Ba$_4$In$_6$O$_{13}$ [Iba2] | r2SCAN meta-GGA (remark: signs depend on the cell's orientation) | ionic part of the EO coefficient r$_{23}$: 1.19 pm/V | ionic part of the EO coefficient r$_{42}$: 0.57 pm/V | ionic part of the EO coefficient r$_{33}$: -1.48 pm/V | ionic part of the EO coefficient r$_{51}$: 0.38 pm/V | ionic part of the EO coefficient r$_{13}$: 0.33 pm/V
LaScO2S [P4mm] | r2SCAN meta-GGA (remark: signs depend on the cell's orientation) | ionic part of the EO coefficient r$_{33}$: -2.16 pm/V | ionic part of the EO coefficient r$_{51}$: 3.09 pm/V | ionic part of the EO coefficient r$_{13}$: 2.43 pm/V
NbOBr$_2$ (niobium oxydibromide) [C2] | r2SCAN and r2SCAN+rVV10 (remark: signs depend on the cell's orientation) | ionic part of the EO coefficient r$_{22}$: -36.4 pm/V | ionic part of the EO coefficient r$_{12}$: -4.16 pm/V | ionic part of the EO coefficient r$_{32}$: -3.04 pm/V | ionic part of the EO coefficient r$_{43}$: -2.72 pm/V | ionic part of the EO coefficient r$_{52}$: -0.44 pm/V | ionic part of the EO coefficient r$_{41}$: 0.61 pm/V
Be$_2$Ge$_2$As$_3$P [C2] | r2SCAN meta-GGA (remark: signs depend on the cell's orientation) | ionic part of the EO coefficient r$_{61}$: -0.36 pm/V | ionic part of the EO coefficient r$_{12}$: -0.35 pm/V | ionic part of the EO coefficient r$_{41}$: 0.08 pm/V | ionic part of the EO coefficient r$_{63}$: 0.21 pm/V | ionic part of the EO coefficient r$_{43}$: 0.16 pm/V | ionic part of the EO coefficient r$_{52}$: 0.21 pm/V